{"formula": "Nd₃CoGaS₇", "sg": "P6₃", "xc": "DFT-r2SCAN", "electron density of states mass [m_e]": 5.5, "effective density of conduction states at 300 K [per cm³]": 3.2e+20, "distance to the next conduction band of its spin [eV]": 0.40, "hole mass [m_e]": 6.4, "hole density of states mass [m_e]": 5.1, "effective density of valence states at 300 K [per cm³]": 2.9e+20}
{"formula": "interfacial O occupying the As site at the Pd(001)/GaAs(001) contact", "case": "2D concentration of 1.56×10¹⁴ atoms per cm²", "xc": "DFT-HSE06", "remark": "an idealized interface; the same calculation in r2SCAN failed its lab check on Si and Ge", "energy relative to the main interface site (in place of As, in the interior of GaAs) [eV]": 1.59, "energy relative to the main interface site (in place of As, in the fourth atomic layer of GaAs) [eV]": 0.86, "energy relative to the main interface site (in place of As, in the second atomic layer of GaAs) [eV]": 0.00}
{"formula": "CaTiGeO₅", "sg": "C2/c", "xc": "DFT-HSE06", "calculated least direct gap [eV]": 4.60, "calculated band gap with spin-orbit coupling [eV]": 4.52, "density [g/cm³]": 4.12, "energy above competing phases [meV/atom]": -21}
{"formula": "Sc₂GaN", "sg": "R3̄m", "xc": "DFT-r2SCAN", "phonon energy below which half of the resistivity at 77 K lies [meV]": 7.6}
{"formula": "Zr₇Pt₃", "sg": "P6₃mc", "xc": "DFT-r2SCAN", "interband ε2 (3 eV)": 12, "interband ε2 (5 eV)": 11}
{"formula": "NiSi(111) on TiN(100)", "xc": "r2SCAN+rVV10", "work of separation [J/m²]": 2.17, "shortest distance across [Å]": 1.85, "contact potential [eV]": 1.67}
{"formula": "Mo₃Cr", "sg": "Fm3̄m", "xc": "DFT-r2SCAN", "mean Bader charge (Mo) [e]": -0.09, "mean Bader charge (Cr) [e]": 0.28}
{"formula": "BaW2TeO9", "sg": "P21", "case": "O vacancy, site 2a at 0.21 0.68 0.06, in the growth that favours it most", "xc": "r2SCAN with HSE06 band edges", "remark": "further charges may be stable", "formation energy with Fermi level in mid gap [eV]": 0.35}